Computed values

| compound | space group | system | theory | surface ionization potential (IP) [eV] |
|---|---|---|---|---|
| GaMg2N4P | #31 | (110) surface plane, Ga-terminated, with N beneath, from the bulk band edges | HSE06 | 5.02 |
| KLiS | #194 | (10-11) surface plane | r²SCAN | 3.39 |
| AlH6La | #166 | (01-12) surface plane, H-terminated, with 2 H beneath, from the bulk band edges | r²SCAN | 5.77 |
| Ba2ZnTeO6 | R-3m | (10-11) surface, ending in half a plane of Te over ZnO2, from the bulk band edges | r²SCAN | 5.50 |
| Cl11CsHg5 | #12 | (110) surface plane, Cl-terminated, with Hg (out of HgCl) and Cl beneath, from the bulk band edges | HSE06 | 8.09 |
| PtSi3P2 | P1 | (20-3) surface, ending in 0.5 Si (out of PtSi2P) over SiP, from the bulk band edges | HSE06 | 5.28 |
| Ca10F2O24P3V3 | #174 | (10-11) surface plane, O-terminated, with a half layer of Ca, O, O and CaVO beneath, from the bulk band edges | HSE06 | 7.50 |
| Cu2Mn3NiO8 | #166 | (10-11) surface plane, terminated by a half layer of Mn, with Cu beneath, from the bulk band edges | r²SCAN | 3.97 |
| Ni2TiO4 | Fd-3m | (110) surface, ending in half a plane of NiO2 over NiTiO2, from the bulk band edges | r2SCAN+U | 6.44 |
| Ba9La2S12 | #12 | (101) surface plane, terminated by 2 S, with Ba9La2S8 beneath, from the bulk band edges | HSE06 | 5.15 |
| BaCdFP | #129 | (102) surface plane | r²SCAN | 3.54 |
| alpha-CuNb2O6 | - | (001) surface plane, O-terminated, with 2 O beneath, from the bulk band edges | HSE06 | 8.85 |
| BaPo | Fm-3m | (110) surface, 10.0 Å film | SCAN+rVV10 | 4.14 |
| C18H20N4NiO6 | #2 | (001) surface plane, H-terminated, with H, C, H, N, 2 C, CH, 2 C and N beneath, from the bulk band edges | HSE06 | 4.27 |
| švenekite (As2CaH4O8) | - | (01-1) surface plane, terminated by H (out of HO), with O (out of HO), O, a half layer of H, As, H (out of HO), O, O (out of HO) and O beneath, from the bulk band edges | HSE06 | 8.38 |
| BiKSTe | #160 | (11-20) surface plane, 4.3 Å thick film | PBEsol | 4.51 |